DFT results

With r2SCAN meta-GGA, we obtain for PdZnZr6 (Pm-3, #200) a site moments (Zr) of 0.06 μB.

Calculations on InAsP (P fraction 0.4375)/InGaAs (In fraction 0.875) grown on InP(001) with HSE06 + SOC yield an electron barrier from the first layer into the second of -0.200 eV, a hole barrier from the first layer into the second of -0.198 eV, a calculated first layer's gap of 0.767 eV and a calculated second layer's gap of 0.369 eV.

Calculations on the Dy self-interstitial (Dy_{i}) in DyPS4 (I4_1/acd, #142) (growth conditions most conducive to defect formation) with r2SCAN with HSE06 band edges yield a formation energy with Fermi level in mid gap of 2.99 eV.

Calculations on Ca2PbCl6 (P-31m) with HSE06+BSE yield a binding energy of the lowest direct exciton of 0.989 eV, an energy of the lowest bright exciton of 4.110 eV and a refractive index at 589 nm with excitons of 1.976.